Calculated properties

Task: estimate the DFT-r2SCAN result for TiSi4C5 in I-4m2.
Answer: unit-cell volume (Z = 2) 217.6 Å³